DFT results

- ErOF (R-3m): r2SCAN theoretical density 8.88 g cm⁻³, energy relative to competing phases -22 meV/atom; vs measured: ErOF (phase not stated): density = 8.65 g/cm³